DFT results

La4GePTe2 (space group Cmmm) by r²SCAN -> volume 32 Å³/atom
Zr9Pd11 (space group No. 87), 16 GPa by PBEsol -> volume 16 Å³/atom
Fr3Fe2Cl9 (space group P63/mmc) by r²SCAN+U+rVV10 -> rms displacement of Fr along c at 298 K 0.158 angstrom, r.m.s. amplitude of thermal vibration of Fr transverse to the c-axis at T = 298 K 0.152 angstrom, rms displacement of Fe along c at 298 K 0.130 angstrom, r.m.s. amplitude of thermal vibration of Fe transverse to the c-axis at T = 298 K 0.143 angstrom, rms displacement of Cl along c at 298 K 0.150 angstrom, r.m.s. amplitude of thermal vibration of Cl transverse to the c-axis at T = 298 K 0.152 angstrom
Co2AgCu (space group No. 99) by PET-OMat-S (machine-learned potential) -> volume 13 Å³/atom
I4/mmm Ba2HfS4(001) deposited on R-3m BaNiF6(10-10) by r²SCAN+rVV10 -> ideal work of separation 0.769 J m⁻², d_min (film–substrate) 2.48 angstrom, interface dipole barrier -2.75 eV
RbCeMgCl6 (space group P-31c) by HSE06 -> highest Ce on-site moment magnitude within atom-centered spheres 0.98 Bohr magnetons
Ca3GaSn12 (space group No. 123) by r²SCAN -> Re εr at 633 nm wavelength -34, Im(ε) at 633 nm 21
ScGa2YN4 (space group Pmm2) by HSE06+BSE -> median photon energy hν for optical transitions 5.836 eV